Ba2PtGa (R3m) was studied in r2SCAN+rVV10, where its volume-normalized absorption cross section of a small nanosphere in water (400–700 nm) equals 38 μm²/μm³ and its volume-normalized absorption cross section of a small nanosphere in water (700–1350 nm) equals 7.4 μm²/μm³.
Within DFT (r2SCAN), Sc₃Pd₂AuIn₃ intermetallic (P6̄2m) is found to have a volume-normalized absorption cross section of a small nanosphere in water (400–700 nm) of 17 μm²/μm³ and a volume-normalized absorption cross section of a small nanosphere in water (700–1350 nm) of 3.2 μm²/μm³.
Within DFT (r2SCAN), CaPd2As2 (I4/mmm) is found to have a volume-normalized absorption cross section of a small nanosphere in water (400–700 nm) of 19 μm²/μm³ and a volume-normalized absorption cross section of a small nanosphere in water (700–1350 nm) of 10 μm²/μm³.
MnCoRuAl (F-43m) was studied in DFT (r2SCAN), where its volume-normalized absorption cross section of a small nanosphere in water (400–700 nm) equals 9.3 μm²/μm³ and its volume-normalized absorption cross section of a small nanosphere in water (700–1350 nm) equals 4.5 μm²/μm³.
HfPdCuZn intermetallic (F4̄3m) was studied in DFT (r2SCAN), where its volume-normalized absorption cross section of a small nanosphere in water (400–700 nm) equals 22 μm²/μm³ and its volume-normalized absorption cross section of a small nanosphere in water (700–1350 nm) equals 5.8 μm²/μm³.
Within DFT (r2SCAN), the strontium silver silicide Sr₂AgSi (P2₁/m) is found to have a volume-normalized absorption cross section of a small nanosphere in water (400–700 nm) of 24 μm²/μm³ and a volume-normalized absorption cross section of a small nanosphere in water (700–1350 nm) of 5.3 μm²/μm³.
Within DFT (r2SCAN), B11 TiAg is found to have a volume-normalized absorption cross section of a small nanosphere in water (400–700 nm) of 16 μm²/μm³ and a volume-normalized absorption cross section of a small nanosphere in water (700–1350 nm) of 3.4 μm²/μm³.
Within DFT (r2SCAN), La₃Ir₂PtZn₃ intermetallic (P6̄2m) is found to have a volume-normalized absorption cross section of a small nanosphere in water (400–700 nm) of 16 μm²/μm³ and a volume-normalized absorption cross section of a small nanosphere in water (700–1350 nm) of 4.5 μm²/μm³.
Within DFT (r2SCAN), ScMgPdPt intermetallic (F4̄3m) is found to have a volume-normalized absorption cross section of a small nanosphere in water (400–700 nm) of 31 μm²/μm³ and a volume-normalized absorption cross section of a small nanosphere in water (700–1350 nm) of 4.0 μm²/μm³.
Sc₂RhIr intermetallic (P4/mmm) was studied in DFT (r2SCAN), where its volume-normalized absorption cross section of a small nanosphere in water (400–700 nm) equals 24 μm²/μm³ and its volume-normalized absorption cross section of a small nanosphere in water (700–1350 nm) equals 4.2 μm²/μm³.
Within DFT (r2SCAN), WPdPt₁₄ intermetallic (P4/mmm) is found to have a volume-normalized absorption cross section of a small nanosphere in water (400–700 nm) of 9.8 μm²/μm³ and a volume-normalized absorption cross section of a small nanosphere in water (700–1350 nm) of 2.1 μm²/μm³.
Pd (Im-3m) was studied in DFT (r2SCAN), where its volume-normalized absorption cross section of a small nanosphere in water (400–700 nm) equals 18 μm²/μm³ and its volume-normalized absorption cross section of a small nanosphere in water (700–1350 nm) equals 2.6 μm²/μm³.
Within DFT (r2SCAN), Ti₂TaRu intermetallic (P4/mmm) is found to have a volume-normalized absorption cross section of a small nanosphere in water (400–700 nm) of 9.8 μm²/μm³ and a volume-normalized absorption cross section of a small nanosphere in water (700–1350 nm) of 4.5 μm²/μm³.
Within DFT (r2SCAN), Sc₆P₅Se (C2/m) is found to have a volume-normalized absorption cross section of a small nanosphere in water (400–700 nm) of 12 μm²/μm³ and a volume-normalized absorption cross section of a small nanosphere in water (700–1350 nm) of 4.5 μm²/μm³.
Within DFT (r2SCAN), YAuZn (P-62m) is found to have a volume-normalized absorption cross section of a small nanosphere in water (400–700 nm) of 20 μm²/μm³ and a volume-normalized absorption cross section of a small nanosphere in water (700–1350 nm) of 6.5 μm²/μm³.
Within DFT (r2SCAN), BaRhZn₃ intermetallic (Pm3̄m) is found to have a volume-normalized absorption cross section of a small nanosphere in water (400–700 nm) of 15 μm²/μm³ and a volume-normalized absorption cross section of a small nanosphere in water (700–1350 nm) of 14 μm²/μm³.